{"formula": "CeFeGeH2", "sg": "P63/mmc, #194", "xc": "r²SCAN", "ΔE_hull [meV atom⁻¹]": 34, "E_coh [eV/atom]": 3.93, "total DOS at the Fermi energy [per eV per atom]": 0.44, "band-structure Sommerfeld coefficient γ_band [mJ/(mol K²)]": 5.20, "mass per unit volume [g/cm3]": 6.87}
{"formula": "MgRh4Sn3Sr2", "sg": "P-4m2, #115", "xc": "r²SCAN", "ΔE_hull [meV atom⁻¹]": 34, "E_coh [eV/atom]": 4.34, "total DOS at the Fermi energy [per eV per atom]": 0.43, "band-structure Sommerfeld coefficient γ_band [mJ/(mol K²)]": 10.0, "mass per unit volume [g/cm3]": 7.37, "formation energy with SOC [eV/atom]": -0.654}
{"formula": "AgIr2La5", "sg": "I4/mcm, #140", "xc": "r²SCAN", "ΔE_hull [meV atom⁻¹]": 14, "E_coh [eV/atom]": 5.17, "total DOS at the Fermi energy [per eV per atom]": 1.03, "band-structure Sommerfeld coefficient γ_band [mJ/(mol K²)]": 19.44, "mass per unit volume [g/cm3]": 8.52, "formation energy with SOC [eV/atom]": -0.566}
{"formula": "HfZr2Rh", "sg": "Cmcm", "xc": "r²SCAN", "ΔE_hull [meV atom⁻¹]": 30, "E_coh [eV/atom]": 6.24, "total DOS at the Fermi energy [per eV per atom]": 0.98, "band-structure Sommerfeld coefficient γ_band [mJ/(mol K²)]": 9.20, "mass per unit volume [g/cm3]": 9.36, "formation energy with SOC [eV/atom]": -0.446}
{"formula": "AgSi2SnTe6", "sg": "C2/c, #15", "xc": "r2SCAN+rVV10", "ΔE_hull [meV atom⁻¹]": 103, "E_coh [eV/atom]": 3.16, "total DOS at the Fermi energy [per eV per atom]": 0.43, "band-structure Sommerfeld coefficient γ_band [mJ/(mol K²)]": 10.1, "mass per unit volume [g/cm3]": 5.56, "formation energy with SOC [eV/atom]": -0.025}
{"formula": "Au5Ca3Ga6", "sg": "Pmmn, #59", "xc": "r²SCAN", "ΔE_hull [meV atom⁻¹]": 6, "E_coh [eV/atom]": 3.50, "total DOS at the Fermi energy [per eV per atom]": 0.35, "band-structure Sommerfeld coefficient γ_band [mJ/(mol K²)]": 11.6, "mass per unit volume [g/cm3]": 9.27, "formation energy with SOC [eV/atom]": -0.629}
{"formula": "CsRbAgBr4", "sg": "Cmcm", "xc": "r2SCAN+rVV10", "ΔE_hull [meV atom⁻¹]": 35, "E_coh [eV/atom]": 2.85, "total DOS at the Fermi energy [per eV per atom]": 0.40, "band-structure Sommerfeld coefficient γ_band [mJ/(mol K²)]": 6.65, "mass per unit volume [g/cm3]": 4.37}
{"formula": "Bi5Sr8Te", "sg": "I-4, #82", "xc": "r2SCAN+rVV10", "ΔE_hull [meV atom⁻¹]": 11, "E_coh [eV/atom]": 3.45, "total DOS at the Fermi energy [per eV per atom]": 0.51, "band-structure Sommerfeld coefficient γ_band [mJ/(mol K²)]": 16.8, "mass per unit volume [g/cm3]": 6.08, "formation energy with SOC [eV/atom]": -1.256}
{"formula": "CaFe6Mn2O24Sr7", "sg": "Amm2, #38", "xc": "r2SCAN+U", "ΔE_hull [meV atom⁻¹]": 19, "total DOS at the Fermi energy [per eV per atom]": 0.12, "band-structure Sommerfeld coefficient γ_band [mJ/(mol K²)]": 11.2, "mass per unit volume [g/cm3]": 5.46}
{"formula": "Ca3Mg4", "sg": "I4/mmm", "xc": "r²SCAN", "ΔE_hull [meV atom⁻¹]": 67, "E_coh [eV/atom]": 1.92, "total DOS at the Fermi energy [per eV per atom]": 0.53, "band-structure Sommerfeld coefficient γ_band [mJ/(mol K²)]": 8.75, "mass per unit volume [g/cm3]": 1.71}
{"formula": "PaSe6Tl3U2", "sg": "C2/m, #12", "xc": "r2SCAN+rVV10", "ΔE_hull [meV atom⁻¹]": 57, "E_coh [eV/atom]": 4.68, "total DOS at the Fermi energy [per eV per atom]": 0.28, "band-structure Sommerfeld coefficient γ_band [mJ/(mol K²)]": 8.0, "mass per unit volume [g/cm3]": 8.52, "formation energy with SOC [eV/atom]": -1.122}
{"formula": "La16Al13", "sg": "P-62m", "xc": "r²SCAN", "ΔE_hull [meV atom⁻¹]": 5, "E_coh [eV/atom]": 4.20, "total DOS at the Fermi energy [per eV per atom]": 0.71, "band-structure Sommerfeld coefficient γ_band [mJ/(mol K²)]": 48.7, "mass per unit volume [g/cm3]": 5.21}